BaCuO2 (space group Pmma) by PBEsol (remark: doubtful) → unit cell volume 123.2 Å³, number of formula units Z 2
SrMoWS6 (space group C2) by r2SCAN → unit cell volume 428.1 Å³, number of atoms in the cell 18, volume per atom 23.78 Å³
CoB (space group Pnma) by LDA → unit cell volume (8 atoms) 58.90 Å³
Ca7Mn8AsTe8O48 (space group P1) by r2SCAN+U → unit cell volume 892.8 Å³, number of formula units Z 1, volume per atom 12.40 Å³